Simulation summary

- Y₄SiAs₂Br in #139: PBEsol logarithmic mean energy of the phonons that couple 18.5 meV, product of λ and the phonons' mean square energy 99 meV²
- Lu₂Au₃ in #139: PBEsol logarithmic mean energy of the phonons that couple 7.7 meV, product of λ and the phonons' mean square energy 30 meV²